{"formula": "monoclinic FeCaF5", "sg": "P2_1/c, no. 14", "observed": "Curie-Weiss temperature = -202 K (powder, magnetic susceptibility)", "xc": "r²SCAN+U", "MFA critical temperature Tc [K]": 143, "paramagnetic Curie–Weiss temperature [K]": -146, "magnon bandwidth [meV]": 15, "speed of the fastest magnons [km s⁻¹]": 8.4, "slowest spin-wave velocity vsw [km s⁻¹]": 0.42}